Computed values

Task: estimate the r2SCAN meta-GGA result for Ta4Ir5Sb5 (I-4).
Answer: static relative permittivity 22.2

Task: estimate the r2SCAN+U+rVV10 result for Rb2CdVCl6 (Fm-3m).
Answer: energy offset ΔE to the next same-spin valence band 0.02 eV

Task: estimate the Slack's formula on r2SCAN's elastic constants result for Sc2Zr5GeSe14 (P-1).
Answer: κ$_L$ (Slack, 300 K) 1.9 W/m·K

Q: What does r2SCAN+D4 give for monoclinic AgC$_3$O$_3$N$_2$H$_3$S (P2$_1$/c)?
A: The ΔE$_f$ is -0.38 eV/atom.

Task: estimate the r2SCAN meta-GGA result for trigonal As$_2$Cu$_2$LiY (P-3m1).
Answer: highest nuclear quadrupole resonance frequency of copper 6.75 MHz, main component V$_{zz}$ of the EFG tensor at As -0.47 ×10²¹ V/m², EFG asymmetry parameter η at the As site 0.00, absolute value of the nuclear quadrupole coupling constant of arsenic 3.51 MHz and highest nuclear quadrupole resonance frequency of arsenic 1.76 MHz

Q: What does r2SCAN meta-GGA give for orthorhombic Ge$_2$SSc$_3$ (Immm)?
A: The Sc 3d contribution to N(E$_F$) in states per eV per Sc atom is 0.43, the Ge 4s contribution to N(E$_F$) in states per eV per Ge atom is 0.005, the Ge 4p contribution to N(E$_F$) in states per eV per Ge atom is 0.54 and the S 3p contribution to N(E$_F$) in states per eV per S atom is 0.058.

Task: estimate the r2SCAN+rVV10 shifted to the HSE06 gap result for monoclinic Ag$_3$Br$_2$Cl$_6$Sb (C2/m).
Answer: long-wavelength refractive index 2.59, electronic dielectric constant 6.71, index of refraction n for 589 nm light 1.39, birefringence in the long-wavelength limit 0.668, birefringence at a wavelength of 589 nm 1.162 and threshold energy for direct absorption of 1 per micrometer 1.20 eV

Q: What does r2SCAN+rVV10 give for tetragonal MgPb$_4$Se$_5$ (I4)?
A: The crystal density is 7.54 g/cc, the E$_{compound}$ − E$_{competing}$ phases is 32 meV atom⁻¹ and the cohesive energy E$_c$ is 3.57 eV/atom.